When orthorhombic F3Gd is calculated with r2SCAN shifted to the HSE06 gap, the refractive index n (λ → ∞) is 1.57, the ε∞ is 2.46, the real part of the complex refractive index at 589 nm is 1.58, the static electronic birefringence is 0.029, the birefringence Δn at 589 nm is 0.030 and the Abbe value is 120. Measurements on it find a refractive index of 1.598 (at 589 nm, greatest principal value).

We ran r2SCAN+SOC on orthorhombic BN [No. 42] and found that its valence-band spin-splitting energy is 0.00 meV and its conduction band spin-splitting energy is 0.00 meV.

We ran r2SCAN+U on a (110) slab of monoclinic B2O4V [No. 15] (top layer O, then B) and found that its Δz of surface O (positive away from the slab center) is -0.04 Å.

When TiCoRhZn [F-43m] is calculated with r2SCAN meta-GGA, the paramagnetic Curie–Weiss temperature is -126 K.

When Al_Ti in monoclinic Lu2O11Ti4 [No. 15] (Wyckoff position 8f (0.03, 0.48, 0.4)) is calculated with r2SCAN with HSE06 band edges (remark: further charges may be stable), the ZPL of the conduction-band-to-defect transition (initial charge state 0) is 3.67 eV, the relaxation energy for electron capture in charge state 0 is 1.28 eV, the mean energy of the phonons coupled to electron capture by a center of charge 0 is 61 meV, the lower-bound Huang-Rhys factor for capture of an electron by the defect with charge 0 is 20.8, the classical electron capture barrier for charge state 0 is 1.12 eV and the peak photon energy emitted if electron capture by the 0 charge state is radiative is 2.39 eV.

We ran r2SCAN meta-GGA on tetragonal AgGdS2 [No. 92] and found that its paramagnetic Curie–Weiss temperature is -24 K.

We ran r2SCAN+rVV10 on rhombohedral AuScSe2 [No. 166] and found that its ab-plane hole mass is 0.41 m₀ and its hole mass parallel to the c-axis is 0.44 m₀.

We ran r2SCAN meta-GGA on Dy2S3 [Pnma] (at 600 K) and found that its Λ_median of heat-carrying phonons is 11 nm, its median speed of heat-carrying phonons is 2.3 km/s and its median τph (heat carriers) is 5.0 ps.

When Ti3Zn2Ga [P4/mmm] is calculated with SOGGA, the density of electronic states g(E) within roughly 0.2 eV on either side of the Fermi level is 0.950 states/eV per atom.

When orthorhombic B2BeC2 [No. 59] is calculated with r2SCAN+rVV10, the incompressibility is 204 GPa.

When glassy (SnO2)0.684(In2O3)0.316 is calculated with r2SCAN+rVV10 (remark: a learned potential made the glass), the ion-clamped dielectric constant is 4.34 and the ε_static is 15.0.

When monoclinic GeIr2La2 [No. 15] is calculated with r2SCAN meta-GGA, the incompressibility is 109 GPa.